{"compound": "cesium copper fluoride (CsCuF6)", "space_group": "R-3", "method": "hybrid DFT (HSE06)", "unit-cell volume (hexagonal axes, 24 atoms) [Å³]": 431.2}
{"compound": "BaPbCdO2Br2", "space_group": "Cm", "method": "hybrid DFT (HSE06)", "cell volume V (Z = 2) [Å³]": 351.2}
{"compound": "RhSn4", "space_group": "P3121", "method": "PET-OMAD-S (machine-learned potential)", "cell volume (15 atoms) [Å³]": 340.9, "volume per atom [Å³]": 22.72}
{"compound": "Na6Si2O7", "space_group": "P2/c", "method": "PET-MAD-S 1.6 (machine-learned potential)", "conventional cell volume (30 atoms) [Å³]": 389.6, "volume per atom [Å³]": 12.99}
{"compound": "Zr3PtNiAgAl3", "space_group": "P-62m", "method": "MACE-MPA-0 (machine-learned potential)", "volume of the conventional unit cell (Z = 2) [Å³]": 318.8}
{"compound": "lead hafnium oxide (Pb3Hf2O7)", "space_group": "I4/mmm", "method": "DFT-PBEsol", "volume of the conventional unit cell [Å³]": 351.3, "number of formula units Z": 2}
{"compound": "Rb3Cr3TeS5", "space_group": "Cm", "method": "hybrid DFT (HSE06)", "unit cell volume (Z = 2) [Å³]": 555.3}
{"compound": "RbScZnBrCl5", "space_group": "P1", "method": "DFT (r2SCAN)", "cell volume V [Å³]": 271.1, "number of atoms in the cell": 9}